DFT results

| formula | symmetry | system | functional | solution energy of Cu [eV] | dissolution energy of copper at saturation [eV] | ΔV_rel(Cu) [Å3] | heat of solution at saturation minus that from the element [eV] |
|---|---|---|---|---|---|---|---|
| Ti6Al2N | I4/mmm | dilute Cu solute | r²SCAN | 0.21 | 0.49 | -2.0 | 0.27 |
| Nb3WCrSiB2 | Fmm2 | isolated Cu solute atom | LDA | 1.03 | 1.12 | -0.3 | 0.09 |
| NpCoC | P42/mmc | dilute Cu solute | r²SCAN | 0.14 | 0.16 | 1.0 | 0.02 |
| TaMoC | P-3m1 | isolated Cu solute atom | GGA-PBEsol | 2.10 | 2.10 | -1.2 | 0.00 |